DFT results

crystal & space group & method & result & observed \\
\hline
LaAgAsF & P4/nmm, no. 129 & DFT-r2SCAN & modulus of elasticity in shear 46.0 GPa; Young's modulus of elasticity 118 GPa; Poisson's coefficient ν 0.29; volumetric mass density 7.37 g cm⁻³; bulk modulus 90.4 GPa; universal anisotropy 0.31 & - \\
ScRu3Al2 & Cmmm, no. 65 & DFT-r2SCAN & modulus of elasticity in shear 82.0 GPa; Young's modulus of elasticity 214 GPa; Poisson's coefficient ν 0.31; volumetric mass density 7.78 g cm⁻³; bulk modulus 183 GPa; universal anisotropy 0.12 & - \\
BaLaSn & I4/mmm, no. 139 & DFT-r2SCAN & modulus of elasticity in shear 19 GPa; Young's modulus of elasticity 47 GPa & - \\
La8Ir4Au & R-3m & DFT-r2SCAN & modulus of elasticity in shear 15.5 GPa; Young's modulus of elasticity 40.4 GPa; Poisson's coefficient ν 0.30; volumetric mass density 7.92 g cm⁻³; bulk modulus 29.6 GPa; universal anisotropy 1.0 & - \\
C25H34O3 & P1 & r2SCAN+rVV10 & modulus of elasticity in shear 5.6 GPa; Young's modulus of elasticity 14.5 GPa; Poisson's coefficient ν 0.28; volumetric mass density 1.24 g cm⁻³; bulk modulus 10.5 GPa; universal anisotropy 1.5 & - \\
dreyerite (BiVO4) & - & r2SCAN+rVV10 & modulus of elasticity in shear 37 GPa; Young's modulus of elasticity 102 GPa & - \\
La3RuIn & P63/mmc, no. 194 & DFT-r2SCAN & modulus of elasticity in shear 25.7 GPa; Young's modulus of elasticity 64.2 GPa; Poisson's coefficient ν 0.25; volumetric mass density 6.98 g cm⁻³; bulk modulus 42.6 GPa; universal anisotropy 0.06 & - \\
CaB4O6F2 & P-1 & DFT-r2SCAN & modulus of elasticity in shear 27.4 GPa; Young's modulus of elasticity 69.7 GPa; Poisson's coefficient ν 0.27; volumetric mass density 2.36 g cm⁻³; bulk modulus 41.7 GPa; universal anisotropy 8.5 & - \\
LiAgGa & P-6m2 & DFT-r2SCAN & modulus of elasticity in shear 26 GPa; Young's modulus of elasticity 68 GPa & - \\
BaPb3-type YAl3 & - & DFT-r2SCAN & modulus of elasticity in shear 54.9 GPa; Young's modulus of elasticity 133 GPa; Poisson's coefficient ν 0.21; volumetric mass density 3.63 g cm⁻³; bulk modulus 74.6 GPa; universal anisotropy 0.42 & YAl3 (hexagonal, high-temperature): density = 3.6 g/cm³ \\
CuGa2Se4 & P-42m, no. 111 & DFT-r2SCAN & modulus of elasticity in shear 20.9 GPa; Young's modulus of elasticity 54.7 GPa; Poisson's coefficient ν 0.31; volumetric mass density 5.26 g cm⁻³; bulk modulus 48.2 GPa; universal anisotropy 1.1 & - \\
Sr3RhZn2 & Pnma & r2SCAN+rVV10 & modulus of elasticity in shear 15 GPa; Young's modulus of elasticity 39 GPa & - \\
Ni2FeSbO6 & R3 & r2SCAN+U & modulus of elasticity in shear 92.9 GPa; Young's modulus of elasticity 241 GPa; Poisson's coefficient ν 0.30; volumetric mass density 6.20 g cm⁻³; bulk modulus 198 GPa; universal anisotropy 0.02 & - \\
Sr2RhIr3Ge4 & P-4m2, no. 115 & DFT-r2SCAN & modulus of elasticity in shear 45.3 GPa; Young's modulus of elasticity 122 GPa; Poisson's coefficient ν 0.35; volumetric mass density 10.1 g cm⁻³; bulk modulus 132 GPa; universal anisotropy 0.21 & - \\
Sr4CaTa3O12 & Im-3m, no. 229 & DFT-r2SCAN & modulus of elasticity in shear 83.3 GPa; Young's modulus of elasticity 213 GPa; Poisson's coefficient ν 0.28; volumetric mass density 6.82 g cm⁻³; bulk modulus 162 GPa; universal anisotropy 0.59 & - \\
Na3AlP3O9N & P213, no. 198 & DFT-r2SCAN & modulus of elasticity in shear 39.3 GPa; Young's modulus of elasticity 98.0 GPa; Poisson's coefficient ν 0.25; volumetric mass density 2.88 g cm⁻³; bulk modulus 64.6 GPa; universal anisotropy 0.68 & - \\
Sc4C7 & P21/c, no. 14 & DFT-r2SCAN & modulus of elasticity in shear 85.6 GPa; Young's modulus of elasticity 213 GPa; Poisson's coefficient ν 0.24; volumetric mass density 3.36 g cm⁻³; bulk modulus 136 GPa; universal anisotropy 0.29 & - \\
SrCaGaGeN & P21/m, no. 11 & DFT-r2SCAN & modulus of elasticity in shear 38.2 GPa; Young's modulus of elasticity 93.7 GPa; Poisson's coefficient ν 0.23; volumetric mass density 4.33 g cm⁻³; bulk modulus 54.7 GPa; universal anisotropy 0.51 & - \\
Fe4Ti2O9 & P-1, no. 2 & r2SCAN+U & modulus of elasticity in shear 71.8 GPa; Young's modulus of elasticity 192 GPa; Poisson's coefficient ν 0.33; volumetric mass density 4.91 g cm⁻³; bulk modulus 191 GPa; universal anisotropy 0.28 & - \\
La4SiSbSe2 & P2/m, no. 10 & r2SCAN+rVV10 & modulus of elasticity in shear 37.0 GPa; Young's modulus of elasticity 93.2 GPa; Poisson's coefficient ν 0.26; volumetric mass density 5.86 g cm⁻³; bulk modulus 64.4 GPa; universal anisotropy 1.3 & - \\
Pt3Se2S4 & P3m1 & r2SCAN+rVV10 & modulus of elasticity in shear 33 GPa; Young's modulus of elasticity 82 GPa & - \\
C6H18Cl4N2Pt & P21/c, no. 14 & r2SCAN+rVV10 & modulus of elasticity in shear 7.5 GPa; Young's modulus of elasticity 18.8 GPa; Poisson's coefficient ν 0.25; volumetric mass density 2.43 g cm⁻³; bulk modulus 12.5 GPa; universal anisotropy 0.63 & - \\
Co3MnSe4 & P-43m & DFT-r2SCAN & modulus of elasticity in shear 23.8 GPa; Young's modulus of elasticity 57.3 GPa; Poisson's coefficient ν 0.20; volumetric mass density 5.30 g cm⁻³; bulk modulus 32.2 GPa; universal anisotropy 0.01 & - \\
Ca2AuSn2 & C2/m, no. 12 & DFT-r2SCAN & modulus of elasticity in shear 31.5 GPa; Young's modulus of elasticity 79.3 GPa; Poisson's coefficient ν 0.26; volumetric mass density 6.45 g cm⁻³; bulk modulus 54.4 GPa; universal anisotropy 0.17 & - \\
Ag3SF & C2/m & DFT-r2SCAN & modulus of elasticity in shear 9.7 GPa; Young's modulus of elasticity 27.1 GPa; Poisson's coefficient ν 0.40; volumetric mass density 7.21 g cm⁻³; bulk modulus 37.1 GPa; universal anisotropy 5.5 & - \\
Hf2Fe2CoRhAl2 & P-4m2, no. 115 & DFT-r2SCAN & modulus of elasticity in shear 126 GPa; Young's modulus of elasticity 312 GPa; Poisson's coefficient ν 0.23; volumetric mass density 10.3 g cm⁻³; bulk modulus 196 GPa; universal anisotropy 0.00 & - \\
PrNiGe & Pnma & DFT-r2SCAN & modulus of elasticity in shear 38.0 GPa; Young's modulus of elasticity 96.6 GPa; Poisson's coefficient ν 0.27; volumetric mass density 7.77 g cm⁻³; bulk modulus 63.6 GPa & - \\
HfZrMoZn & P4mm, no. 99 & DFT-r2SCAN & modulus of elasticity in shear 41.3 GPa; Young's modulus of elasticity 112 GPa; Poisson's coefficient ν 0.35; volumetric mass density 9.72 g cm⁻³; bulk modulus 125 GPa; universal anisotropy 0.47 & - \\
Ti4Ni3Pd9 & Amm2, no. 38 & DFT-r2SCAN & modulus of elasticity in shear 89 GPa; Young's modulus of elasticity 233 GPa & - \\
YbB2C & P42/mbc, no. 135 & DFT-r2SCAN & modulus of elasticity in shear 138 GPa; Young's modulus of elasticity 324 GPa; Poisson's coefficient ν 0.17; volumetric mass density 8.20 g cm⁻³; bulk modulus 156 GPa; universal anisotropy 0.42 & - \\
Ca2PdGa2 & C2/m, no. 12 & DFT-r2SCAN & modulus of elasticity in shear 22.3 GPa; Young's modulus of elasticity 59.1 GPa; Poisson's coefficient ν 0.32; volumetric mass density 4.78 g cm⁻³; bulk modulus 54.7 GPa; universal anisotropy 0.43 & - \\
Ba3SrTe2Se2 & R-3m, no. 166 & r2SCAN+rVV10 & modulus of elasticity in shear 22 GPa; Young's modulus of elasticity 55 GPa & - \\